Calculated properties

Task: estimate the DFT (r2SCAN) result for VCoRhZn [P4mm].
Answer: conventional cell volume (4 atoms) 50.84 Å³

Task: estimate the vdW-DF3-opt2 result for rhombohedral HgGa₂Te₂ [R3̄m].
Answer: conventional cell volume (hexagonal axes, Z = 3) 482.2 Å³

Task: estimate the DFT (r2SCAN) result for Ag3Al [Fm-3m].
Answer: conventional cell volume (Z = 4) 267.2 Å³

Task: estimate the DFT (r2SCAN) result for tetragonal Li₄Rh₂AlGa [P4̄m2].
Answer: conventional cell volume 105.2 Å³, number of formula units Z 1 and volume per atom 13.15 Å³

Task: estimate the r2SCAN+rVV10 result for rhombohedral Tl(NO₃)₃·3H₂O [R3̄].
Answer: conventional cell volume (hexagonal axes, Z = 6) 1257 Å³

Task: estimate the PET-MAD-S 1.6 (machine-learned potential) result for tetragonal NaCdSi [P4/nmm].
Answer: conventional cell volume (6 atoms) 138.7 Å³

Q: What does PBE+D3(BJ) give for monoclinic BiVTe₄ [P2/m]?
A: The conventional cell volume (6 atoms) is 170.0 Å³ and the volume per atom is 28.33 Å³.

Task: estimate the GFN1-xTB (tight binding) result for rhombohedral Ga₄Al₃NP₆ [R3m].
Answer: conventional cell volume (hexagonal axes) 870.7 Å³ and number of formula units Z 3

Q: What does DFT (r2SCAN) give for rhombohedral Ba₃Pd₇Au₂ [R3̄m]?
A: The conventional cell volume (hexagonal axes) is 754.9 Å³ and the number of atoms in the cell is 36.

Q: What does DFT (PBEsol) give for cubic CaCuBi [F4̄3m]?
A: The conventional cell volume (Z = 4) is 284.6 Å³.

Q: What does DFT (PBE) give for orthorhombic TbFeB₄ [Pbam]?
A: The conventional cell volume (Z = 4) is 228.5 Å³.

Task: estimate the optB86b-vdW result for rhombohedral TlNO₃ [R3m] (remark: doubtful: it relaxed to a cell whose proportions differ from the given one's by over 8%).
Answer: conventional cell volume (hexagonal axes, 15 atoms) 241.8 Å³

Q: What does DFT (PBE) give for orthorhombic PbF₂?
A: The conventional cell volume (12 atoms) is 202.5 Å³ and the volume per atom is 16.88 Å³.

Task: estimate the PET-OMAD-S (machine-learned potential) result for tetragonal K₂MgCdAs₂ [P4̄m2].
Answer: conventional cell volume 158.7 Å³ and number of formula units Z 1

Q: What does DFT (PBE) give for monoclinic TaCrCu₆ [P2₁/m]?
A: The conventional cell volume is 210.7 Å³ and the number of atoms in the cell is 16.

Q: What does PET-OMAD-S (machine-learned potential) give for BeCu2SiSe4 [I-42m]?
A: The conventional cell volume is 309.4 Å³ and the number of formula units Z is 2.

Task: estimate the DFT (PBEsol) result for trigonal CeAl₂Ge₂ [P3̄m1].
Answer: conventional cell volume (Z = 1) 105.5 Å³

Task: estimate the DFT (r2SCAN) result for anti-Ruddlesden–Popper Ba₄As₂O.
Answer: conventional cell volume 462.0 Å³ and number of formula units Z 2

Task: estimate the DFT (PBE) result for trigonal SiSn [P3m1].
Answer: conventional cell volume 167.7 Å³, number of formula units Z 3 and volume per atom 27.94 Å³

Task: estimate the DFT (PBEsol) result for hexagonal Cu₃N [P6₃22].
Answer: conventional cell volume 85.02 Å³, number of formula units Z 2 and volume per atom 10.63 Å³

Task: estimate the r2SCAN+D4 result for rhombohedral ScCl₃ [R3̄].
Answer: conventional cell volume (hexagonal axes, Z = 6) 625.9 Å³

Task: estimate the hybrid DFT (HSE06) result for monoclinic LaTa(PO₄)₂(SO₄) [Cc].
Answer: conventional cell volume (68 atoms) 1077 Å³ and volume per atom 15.84 Å³

Task: estimate the DFT (PBEsol) result for orthorhombic Pb₂ScVO₆ [Amm2].
Answer: conventional cell volume (Z = 2) 268.5 Å³

Q: What does MACE-MPA-0 (machine-learned potential) give for Sr3ZrTiRuO9 [P3m1]?
A: The conventional cell volume (15 atoms) is 197.9 Å³.

Q: What does MACE-MPA-0 (machine-learned potential) give for rhombohedral CoNi₂Al₄ [R3̄m]?
A: The conventional cell volume (hexagonal axes) is 276.4 Å³ and the number of atoms in the cell is 21.

Task: estimate the hybrid DFT (HSE06) result for monoclinic Na₂TeO₃ [P2₁/c].
Answer: conventional cell volume (24 atoms) 352.1 Å³ and volume per atom 14.67 Å³

Q: What does DFT (r2SCAN) give for MgTiIrZn [F-43m]?
A: The conventional cell volume (16 atoms) is 241.5 Å³ and the volume per atom is 15.09 Å³.

Task: estimate the r2SCAN+rVV10 result for Al3Ge10P3 [Pmm2].
Answer: conventional cell volume 349.3 Å³ and number of atoms in the cell 16

Task: estimate the HSEsol result for NbVW2 [Cmmm].
Answer: conventional cell volume (Z = 2) 121.8 Å³

Q: What does DFT (PBEsol) give for tetragonal LaIrGe₃ [I4mm]?
A: The conventional cell volume (Z = 2) is 195.8 Å³.

Q: What does HISS give for Cd3PbS3Te [P3m1]?
A: The conventional cell volume is 237.9 Å³, the number of formula units Z is 1 and the volume per atom is 29.74 Å³.

Q: What does DFT (PBEsol) give for TiCo3 [I4/mmm]?
A: The conventional cell volume is 90.49 Å³ and the number of atoms in the cell is 8.